{"compound": "Pd₈SnAs₂", "space_group": "#2", "method": "r2SCAN", "elastic tensor component C11 [GPa]": 202, "elastic tensor component C12 [GPa]": 137, "elastic tensor component C13 [GPa]": 133, "elastic tensor component C22 [GPa]": 184, "elastic tensor component C23 [GPa]": 131, "elastic tensor component C33 [GPa]": 232}
{"compound": "CaMoSbO₆", "space_group": "#15", "method": "r²SCAN+U", "elastic tensor component C44 [GPa]": 38.3, "elastic tensor component C55 [GPa]": 44.0, "elastic tensor component C66 [GPa]": 63.7, "elastic tensor component C15 [GPa]": -15.5, "elastic tensor component C25 [GPa]": 12.1, "elastic tensor component C35 [GPa]": 1.3}